LaNiIn4 [No. 63], La 3d core level, reference: fcc lanthanum, in space group 225; DFT (r2SCAN); initial state part of the shift: 0.24 eV